{"formula": "tetragonal FeRuCaP2", "sg": "I-4m2, #119", "case": "neutral Ru on the P site (RuP), cell size N_atoms = 25", "xc": "DFT (PBEsol)", "density of electronic states g(E) within roughly 0.4 eV on either side of the Fermi level [states/eV per atom]": 0.661, "spin polarization near E_F [%]": -7.06, "net spin magnetisation per cell [μB]": 1.784, "maximum local spin moment [μB]": 0.745}
{"formula": "tetragonal AuRhMn2Sb2", "sg": "P-4m2, #115", "xc": "DFT-LDA", "remark": "doubtful", "density of electronic states g(E) within roughly 0.4 eV on either side of the Fermi level [states/eV per atom]": 0.308}
{"formula": "Ti3Nb2Al2C3", "sg": "R-3m", "case": "neutral Ti vacancy (6-fold site), 40-atom cell", "xc": "r2SCAN meta-GGA", "density of electronic states g(E) within roughly 0.4 eV on either side of the Fermi level [states/eV per atom]": 0.315}
{"formula": "Sc6PdSi2", "sg": "P31m", "xc": "HSE03", "remark": "doubtful: the cell's symmetry or starting geometry may have kept it from a lower structure", "density of electronic states g(E) within roughly 0.4 eV on either side of the Fermi level [states/eV per atom]": 1.010}
{"formula": "trigonal SnNbS2Se2", "sg": "P-3m1, #164", "case": "Sb dopant on a Sn site (SbSn), 1 of 4 replaced", "xc": "SCAN+rVV10", "density of electronic states g(E) within roughly 0.4 eV on either side of the Fermi level [states/eV per atom]": 0.368}
{"formula": "rhombohedral CrZr3Se6", "sg": "R-3, #148", "xc": "r2SCAN meta-GGA", "density of electronic states g(E) within roughly 0.4 eV on either side of the Fermi level [states/eV per atom]": 0.435, "spin polarization near E_F [%]": 7.23, "maximum local spin moment [μB]": 3.737}
{"formula": "monoclinic Si2CGe", "sg": "Cm, #8", "case": "(001) plane strained biaxially by -1.5%", "xc": "DFT-LDA", "density of electronic states g(E) within roughly 0.4 eV on either side of the Fermi level [states/eV per atom]": 0.145}
{"formula": "orthorhombic ordered Ba0.5Sr0.5PdSiGe2", "sg": "Amm2, #38", "xc": "WC", "density of electronic states g(E) within roughly 0.4 eV on either side of the Fermi level [states/eV per atom]": 0.347, "mixing energy relative to BaPdSiGe2 and SrPdSiGe2 in the I4mm structure [meV/atom]": 1.992}
{"formula": "NbCoNi3Ag", "sg": "R3m", "xc": "DFT (PBEsol)", "density of electronic states g(E) within roughly 0.4 eV on either side of the Fermi level [states/eV per atom]": 0.904, "mixing energy relative to NbCo4Ag and NbNi4Ag in the F-43m structure [meV/atom]": 8.719, "isotropic shear modulus μ (Hill approximation) [GPa]": 107.6, "Young's modulus (Voigt–Reuss–Hill average) [GPa]": 278.7, "maximum phonon frequency at Γ (simulation cell) [1/cm]": 408.1, "Hill-averaged Poisson ratio": 0.295}
{"formula": "rhombohedral In6Ag7", "sg": "R-3m, #166", "case": "neutral In vacancy defect (VIn) (8-fold site), cell size N_atoms = 26", "xc": "DFT-LDA", "density of electronic states g(E) within roughly 0.4 eV on either side of the Fermi level [states/eV per atom]": 0.354}
{"formula": "tetragonal In3SbSe2", "sg": "I4/mmm, #139", "xc": "DFT-LDA", "remark": "doubtful", "density of electronic states g(E) within roughly 0.4 eV on either side of the Fermi level [states/eV per atom]": 0.301}
{"formula": "HfZr3V2N6", "sg": "P-1", "case": "neutral N interstitial, 24-atom cell", "xc": "r²SCAN+rVV10", "density of electronic states g(E) within roughly 0.4 eV on either side of the Fermi level [states/eV per atom]": 0.325}
{"formula": "Ge5Si2C9", "sg": "Pm", "xc": "r2SCAN meta-GGA", "density of electronic states g(E) within roughly 0.4 eV on either side of the Fermi level [states/eV per atom]": 0.136}
{"formula": "rhombohedral Ni2CoVSi8", "sg": "R-3m, #166", "case": "at p = 6 GPa", "xc": "r2SCAN meta-GGA", "density of electronic states g(E) within roughly 0.4 eV on either side of the Fermi level [states/eV per atom]": 0.307}
{"formula": "rhombohedral Al3VZr2", "sg": "R-3m, #166", "case": "neutral Al on the Zr site (Al(Zr)), cell size N_atoms = 24", "xc": "HSE06 hybrid DFT", "density of electronic states g(E) within roughly 0.4 eV on either side of the Fermi level [states/eV per atom]": 0.529}
{"formula": "TiZnGa", "sg": "P-6m2", "xc": "SOGGA", "density of electronic states g(E) within roughly 0.4 eV on either side of the Fermi level [states/eV per atom]": 0.486}
{"formula": "ZrTi3N2", "sg": "Imma", "case": "at 2 GPa", "xc": "r2SCAN meta-GGA", "density of electronic states g(E) within roughly 0.4 eV on either side of the Fermi level [states/eV per atom]": 0.482}
{"formula": "tetragonal InIr2Zr", "sg": "I4/mmm, #139", "case": "Sn dopant on an In site (SnIn), 1 of 8 replaced", "xc": "AM05", "density of electronic states g(E) within roughly 0.4 eV on either side of the Fermi level [states/eV per atom]": 0.272}
{"formula": "orthorhombic In4AuAg", "sg": "Pmma, #51", "xc": "HSE06 hybrid DFT", "density of electronic states g(E) within roughly 0.4 eV on either side of the Fermi level [states/eV per atom]": 0.290}
{"formula": "NiAs-type scandium monotelluride", "sg": "P63/mmc, #194", "case": "B dopant on a Te site (BTe), 5.56% B-doped", "xc": "HSE06 hybrid DFT", "density of electronic states g(E) within roughly 0.4 eV on either side of the Fermi level [states/eV per atom]": 0.488}
{"formula": "cubic Al2PtIr", "sg": "Fm-3m, #225", "case": "periodic 1/1 multilayer", "xc": "DFT-LDA", "density of electronic states g(E) within roughly 0.4 eV on either side of the Fermi level [states/eV per atom]": 0.534}
{"formula": "Ba3FeBi2O9", "sg": "P-3m1", "case": "at 6 GPa", "xc": "OFR2", "density of electronic states g(E) within roughly 0.4 eV on either side of the Fermi level [states/eV per atom]": 0.123, "spin polarization near E_F [%]": 21.30, "maximum local spin moment [μB]": 3.567}
{"formula": "TaNb4C5", "sg": "R-3m", "case": "neutral C vacancy (site 1 of 3), 40-atom cell", "xc": "BEEF-vdW", "density of electronic states g(E) within roughly 0.4 eV on either side of the Fermi level [states/eV per atom]": 0.384}
{"formula": "orthorhombic ordered CaCdSi0.5Ge0.5", "sg": "Imma, #74", "xc": "BEEF-vdW", "remark": "doubtful", "density of electronic states g(E) within roughly 0.4 eV on either side of the Fermi level [states/eV per atom]": 0.227}